First-principles data

Q: What does r2SCAN+rVV10 give for PbMgF$_{4}$ (space group Cmc2$_{1}$, #36)?
A: The ρ is 6.41 g/cm3, the ΔE vs. competing phases is 16 meV atom⁻¹ and the atomisation energy per atom is 4.63 eV/atom.

Task: estimate the r2SCAN meta-GGA result for EuCd$_{2}$P$_{2}$ (space group P$\bar{3}$m1, #164).
Answer: ρ 6.29 g/cm3, ΔE vs. competing phases -82 meV atom⁻¹, atomisation energy per atom 2.98 eV/atom and DOS(E$_{F}$) 0.02 per eV per atom

Q: What does r2SCAN meta-GGA give for Ti2CN (space group I41/amd)?
A: The ρ is 5.16 g/cm3, the atomisation energy per atom is 6.95 eV/atom and the DOS(E$_{F}$) is 0.31 per eV per atom.

Q: What does r2SCAN+rVV10 give for HgMn$_{4}$Te$_{4}$ (space group I4/mmm, #139)?
A: The ρ is 5.92 g/cm3 and the atomisation energy per atom is 3.21 eV/atom.

Task: estimate the DFT (PBE) result for Ba2ZnGaH9 (space group R3).
Answer: ρ 3.94 g/cm3, ΔE vs. competing phases 16 meV atom⁻¹ and atomisation energy per atom 2.41 eV/atom

Task: estimate the r2SCAN+rVV10 result for SnPo (space group Fm$\bar{3}$m, #225).
Answer: ρ 8.07 g/cm3, atomisation energy per atom 3.10 eV/atom and DOS(E$_{F}$) 0.015 per eV per atom

Q: What does r2SCAN+rVV10 give for Sr$_{3}$Ni$_{4}$Pt$_{2}$Zn$_{6}$ (space group I4/mmm, #139)?
A: The ρ is 7.93 g/cm3, the atomisation energy per atom is 3.52 eV/atom and the DOS(E$_{F}$) is 0.397 per eV per atom.

Task: estimate the DFT (PBE) result for BaGeF6 (space group Fm-3m).
Answer: ρ 3.10 g/cm3, ΔE vs. competing phases 21 meV atom⁻¹ and atomisation energy per atom 4.63 eV/atom
Experimentally, BaGeF6 (R-3m) has a density of 4.56 g/cm³.

Q: What does r2SCAN+rVV10 give for CsCd$_{4}$As$_{2}$I$_{3}$ (space group C2, #5)?
A: The ρ is 5.47 g/cm3, the ΔE vs. competing phases is 55 meV atom⁻¹ and the atomisation energy per atom is 2.26 eV/atom.

Task: estimate the r2SCAN meta-GGA result for KB2PO6 (space group P1).
Answer: ρ 3.00 g/cm3, ΔE vs. competing phases 33 meV atom⁻¹ and atomisation energy per atom 5.85 eV/atom

Task: estimate the r2SCAN+rVV10 result for LiCaBi (space group P4/nmm, #129).
Answer: ρ 5.43 g/cm3 and atomisation energy per atom 3.07 eV/atom

Q: What does r2SCAN meta-GGA give for TaNbN$_{2}$ (space group Pmm2, #25) (ISPIN = 1)?
A: The ρ is 11.59 g/cm3, the atomisation energy per atom is 7.33 eV/atom and the DOS(E$_{F}$) is 0.03 per eV per atom.

Q: What does r2SCAN+rVV10 give for Ga$_{2}$O$_{3}$ (space group R3m, #160)?
A: The ρ is 5.68 g/cm3 and the atomisation energy per atom is 4.92 eV/atom.
Experiment gives Ga2O3 (C2/m) a cohesive energy of 4.94 eV per atom (heats of formation). Experiment gives Ga2O3 (corundum, R-3c) a density of 6.44 g/cm³ (calculated from unit cell).

Q: What does r2SCAN meta-GGA give for GdMg$_{4}$CuAg$_{4}$ (space group P4/m, #83)?
A: The ρ is 6.60 g/cm3, the ΔE vs. competing phases is 71 meV atom⁻¹, the atomisation energy per atom is 2.77 eV/atom and the DOS(E$_{F}$) is 0.37 per eV per atom.

Task: estimate the optB86b-vdW result for YBiPo$_{2}$Se (space group R3m, #160).
Answer: ρ 7.85 g/cm3

Task: estimate the r2SCAN+rVV10 result for BiSCl (space group Pmmn, #59).
Answer: ρ 5.53 g/cm3 and atomisation energy per atom 3.08 eV/atom
As measured, BiSCl (Pnma) has a density of 6.04 g/cm³ (298 K, X-ray).

Q: What does r2SCAN meta-GGA give for CaAgP$_{3}$O$_{9}$ (space group P$\bar{1}$, #2)?
A: The ρ is 3.59 g/cm3, the ΔE vs. competing phases is -7 meV atom⁻¹ and the atomisation energy per atom is 5.27 eV/atom.

Task: estimate the r2SCAN meta-GGA result for KAlO2 (space group Pna21).
Answer: ρ 2.80 g/cm3, ΔE vs. competing phases 6 meV atom⁻¹ and atomisation energy per atom 5.34 eV/atom

Q: What does r2SCAN meta-GGA give for LaNi$_{6}$Si$_{2}$ (space group Cmcm, #63)?
A: The ρ is 7.23 g/cm3, the ΔE vs. competing phases is 112 meV atom⁻¹, the atomisation energy per atom is 5.00 eV/atom and the DOS(E$_{F}$) is 0.73 per eV per atom.

Task: estimate the r2SCAN meta-GGA result for K$_{3}$AlO$_{3}$ (space group C2/m, #12).
Answer: ρ 2.66 g/cm3 and atomisation energy per atom 4.27 eV/atom

Task: estimate the r2SCAN meta-GGA result for Hf2Fe3Co3Si4 (space group P6/mmm).
Answer: ρ 8.78 g/cm3, ΔE vs. competing phases 61 meV atom⁻¹, atomisation energy per atom 5.47 eV/atom and DOS(E$_{F}$) 0.28 per eV per atom

Task: estimate the DFT (PBE) result for ZrMn$_{2}$Si$_{2}$ (space group I4/mmm, #139).
Answer: ρ 5.91 g/cm3, ΔE vs. competing phases -13 meV atom⁻¹, atomisation energy per atom 5.24 eV/atom and DOS(E$_{F}$) 0.42 per eV per atom

Task: estimate the DFT (PBE) result for Rb$_{2}$Na$_{2}$CdBi$_{2}$ (space group R$\bar{3}$m, #166).
Answer: ρ 3.99 g/cm3, atomisation energy per atom 1.65 eV/atom and DOS(E$_{F}$) 0.02 per eV per atom

Task: estimate the r2SCAN meta-GGA result for Ti$_{2}$VAlC$_{2}$ (space group P6$_{3}$/mmc, #194).
Answer: ρ 4.53 g/cm3, ΔE vs. competing phases 31 meV atom⁻¹, atomisation energy per atom 6.25 eV/atom and DOS(E$_{F}$) 0.36 per eV per atom